First-principles data

Compound  Space group  System  Method  Remark  Result
CsCl-type CaPd  Pm-3m  -  r²SCAN  -  magnetization M 0.00 μB/atom
Mg2Rh3Ge  Cmmm  -  r²SCAN  -  imaginary part of the dielectric constant due to interband transitions at 0.5 eV 28; imaginary part of the dielectric constant due to interband transitions at 0.75 eV 28; imaginary part of the dielectric constant due to interband transitions at 1 eV 27; imaginary part of the dielectric constant due to interband transitions at 1.25 eV 25; imaginary part of the dielectric constant due to interband transitions at 1.5 eV 24; imaginary part of the dielectric constant due to interband transitions at 2 eV 18
Pt(001) deposited on ilmenite-structured MgTiO3(0001)  -  -  r2SCAN+rVV10  -  interfacial distance 2.13 Å
oxygen at an interfacial interstitial position in the NiGe(212)/Ge(001) contact  -  at a coverage of 1.55 × 10¹⁴ atoms cm⁻²  r²SCAN  another sort of site lies lower; the contact is strongly strained; an idealized interface; this method failed its lab check  relative energy of an interstitial in bulk germanium (main interface site as zero) 0.76 eV; energy at an interstitial site in the interface with respect to the main interfacial site 0.00 eV; relative total energy with the impurity replacing an interfacial Ni atom, main interface site as zero 0.07 eV; relative energy of an interstitial in the bulk of NiGe (main interface site as zero) 1.92 eV; relative energy (Ni site in bulk-like NiGe vs. main interface site) 1.51 eV
LaLuV2O8  I-4m2  -  r2SCAN+rVV10  -  computed band gap 3.33 eV
Sr8N4S  F-43m  -  r2SCAN+rVV10  -  largest phonon frequency in the Brillouin zone 427 1/cm; phonon band centre 183 1/cm; Debye temperature from the first moment of the phonon density of states 351 K; widest gap in the phonon density of states 7 1/cm; ZPVE 34.0 meV/atom; specific heat at constant volume at 298 K 0.379 J/(g K)
K3LiNp2O6  C2/m  -  r²SCAN  -  magnetization M 0.00 μB/atom
MgZrTe2IBr  P3m1  -  r2SCAN+rVV10  -  magnetization M 0.00 μB/atom
Zn2SnSiN4  Pmn2_1  -  r²SCAN  -  upper-bound estimate of the polarization reversal barrier Eb 308 meV/atom; ideal polarisation reversal field (upper limit) 52.8 MV/cm; energy of the nonpolar reference structure relative to the polar phase 308 meV/atom
Ca2CuO2Br2  I4/mmm  -  r2SCAN+U+rVV10  -  max. atomic-sphere spin moment ms 0.59 Bohr magnetons
AlCrWO6  P-31c  -  r2SCAN+U  -  convex hull distance ΔE_hull 91 meV/atom; density 6.66 g/cc
BaPbGaTaO6 (110) surface  F-43m  -  r²SCAN  -  surface IP 6.40 eV